Calculated properties

CGe2Pb4Si (space group I-42m) by PET-MAD-S 1.6 (machine-learned potential) → unit-cell volume 444.8 Å³, number of formula units Z 2
AlClBr2 (space group P1) by r2SCAN+D3(BJ) → unit-cell volume (8 atoms) 205.3 Å³
BCl3 (space group P63/m) by rev-vdW-DF2 → unit-cell volume (Z = 2) 203.1 Å³
Ho12Pt7In (space group I4/mcm) by r²SCAN → unit-cell volume (80 atoms) 1892 Å³
ω-Zr (space group P6/mmm) by r²SCAN → unit-cell volume (3 atoms) 69.42 Å³
IrLa4Ca (space group P21/m) by r²SCAN → unit-cell volume (Z = 2) 438.8 Å³, volume per atom 36.57 Å³
MnSi4 (space group Im-3m) by HSE (remark: doubtful) → unit-cell volume (10 atoms) 153.6 Å³
Sn3Ag (space group Pm-3m) by SevenNet-0 (machine-learned potential) → unit-cell volume (4 atoms) 101.3 Å³
NaLiS2 (space group P-3m1) by PBEsol+D3(BJ) → unit-cell volume 286.8 Å³, number of formula units Z 4
Mo2WC3 (space group P-6m2) by GGA-PBE → unit-cell volume (6 atoms) 62.73 Å³
HfMoO4 (space group I41/amd) by r2SCAN+U → unit-cell volume (Z = 4) 250.3 Å³
CuPt-ordered AlGaAs2 by GGA-PBEsol → unit-cell volume (hexagonal axes) 273.1 Å³, number of formula units Z 3